Computed values

YAg3Sc2Se6 (C2/m) by r2SCAN meta-GGA -> energy above hull 42 meV/atom, cohesive energy 4.29 eV/atom, density 5.94 g/cm³
Pb2MnO4 (P-421c) by r²SCAN+U -> energy above hull 4 meV/atom, density 8.28 g/cm³, formation energy with spin-orbit coupling -1.515 eV/atom
Fr3Am(PO4)2 (P-3m1) by r2SCAN meta-GGA -> energy above hull 0.0 meV/atom, density 6.85 g/cm³, formation energy with spin-orbit coupling -2.616 eV/atom
Ca4FeGa3O10 (P21/c) by r²SCAN+U -> energy above hull 8 meV/atom, density 4.42 g/cm³
HgMnBr4 (R-3m) by r²SCAN+U+rVV10 -> energy above hull 15 meV/atom, density 5.65 g/cm³, formation energy with spin-orbit coupling -0.879 eV/atom
BiMgAtO6 (P312) by r2SCAN meta-GGA -> energy above hull 99 meV/atom, density 7.29 g/cm³, formation energy with spin-orbit coupling -0.969 eV/atom
Na2CeNpCl8 (P-1) by r²SCAN+U -> energy above hull 59 meV/atom, density 3.30 g/cm³
Na3DyEr2S6 (C2/m) by r2SCAN meta-GGA (remark: 4f levels left out) -> energy above hull 0.0 meV/atom, density 4.71 g/cm³
Cs4SnGe3Br12 (Im-3m) by r²SCAN+rVV10 -> energy above hull 17 meV/atom, cohesive energy 3.09 eV/atom, density 4.40 g/cm³, formation energy with spin-orbit coupling -1.254 eV/atom
Cs2Co(SO4)2·6H2O Tutton's salt by r²SCAN+U -> energy above hull 0.0 meV/atom, density 2.87 g/cm³
KSrHgI5 (C2/c) by r²SCAN+rVV10 -> energy above hull 52 meV/atom, cohesive energy 2.59 eV/atom, density 4.39 g/cm³, formation energy with spin-orbit coupling -1.223 eV/atom
MgBeSi2P4 (I-4) by r2SCAN meta-GGA -> energy above hull 54 meV/atom, cohesive energy 3.98 eV/atom, density 2.36 g/cm³
C15H15O2RuS (P-1) by r²SCAN+rVV10 -> energy above hull 181 meV/atom, cohesive energy 5.03 eV/atom, density 1.80 g/cm³
rock-salt TlCl (Fm-3m) by r²SCAN+rVV10 -> energy above hull 39 meV/atom, cohesive energy 3.01 eV/atom, density 6.18 g/cm³, formation energy with spin-orbit coupling -1.087 eV/atom [experimental value: density 6.37 g/cm³ (NaCl structure); TlCl (Pm-3m): cohesive energy 121.7 kcal/mol, formation enthalpy -204.9 kJ/mol (298 K)]
FeF2 (Pbca) by r²SCAN+U -> energy above hull 29 meV/atom, density 4.60 g/cm³ [experimental value: FeF2 (rutile, P42/mnm): density 4.28 g/cm³]
C3H6BiI2NS2 (C2/c) by r²SCAN+rVV10 -> energy above hull 146 meV/atom, cohesive energy 3.77 eV/atom, density 3.63 g/cm³, formation energy with spin-orbit coupling -0.175 eV/atom
C23H38N2O (C2) by r²SCAN+rVV10 -> energy above hull 92 meV/atom, cohesive energy 4.51 eV/atom, density 1.20 g/cm³
Ba4AsPBr2 (P2/m) by r²SCAN+rVV10 -> energy above hull 1 meV/atom, cohesive energy 4.18 eV/atom, density 4.52 g/cm³
Na2Ti4O9 (C2/m) by r2SCAN meta-GGA -> energy above hull 28 meV/atom, cohesive energy 6.16 eV/atom, density 3.43 g/cm³
Lu2Ti4O11 (C2/c) by r2SCAN meta-GGA -> energy above hull 5 meV/atom, cohesive energy 6.96 eV/atom, density 6.04 g/cm³
C12H14I6N2 (P-1) by r²SCAN+rVV10 -> energy above hull 155 meV/atom, cohesive energy 4.31 eV/atom, density 3.06 g/cm³, formation energy with spin-orbit coupling -0.082 eV/atom
BiMnInO6 (P-31c) by r²SCAN+U -> energy above hull 58 meV/atom, density 7.38 g/cm³, formation energy with spin-orbit coupling -1.459 eV/atom
Tl3TbAs2O6 (P-3m1) by r2SCAN meta-GGA (remark: 4f levels left out) -> energy above hull 17 meV/atom, density 7.60 g/cm³, formation energy with spin-orbit coupling -1.664 eV/atom
SrCoF6 (C2/m) by r²SCAN+U -> energy above hull 0.0 meV/atom, density 4.45 g/cm³